Calculated properties

We ran DFT (r2SCAN) on orthorhombic La4ZnSn8 (#25) and found that its formation energy relative to the convex hull is 14 meV/atom, its cohesive energy (E_coh) is 4.01 eV atom⁻¹, its total DOS at the Fermi energy is 0.32 per eV per atom, its band value of the electronic specific heat coefficient is 9.8 mJ/(mol K²), its volumetric mass density is 6.96 g cm⁻³ and its energy of formation including the spin-orbit interaction is -0.680 eV atom⁻¹.
When amorphous Zr30Cu20Ni20Nb15Ti15 is calculated with DFT (r2SCAN) (remark: a learned potential made the glass), the vibrational entropy at 300 K is 4.25 k_B per atom and the vibrational zero-point energy is 28.9 meV/atom.
We ran PBEsol+DMFT on MoIrCo6 (P4/mmm) and found that its Sommerfeld coefficient is 58.400 mJ/(mol K²).
We ran DFT (r2SCAN) on orthorhombic Ac2PtZn3 (#25) and found that its formation energy relative to the convex hull is 8 meV/atom, its cohesive energy (E_coh) is 3.50 eV atom⁻¹, its total DOS at the Fermi energy is 0.66 per eV per atom, its band value of the electronic specific heat coefficient is 9.30 mJ/(mol K²), its volumetric mass density is 9.46 g cm⁻³ and its energy of formation including the spin-orbit interaction is -0.639 eV atom⁻¹.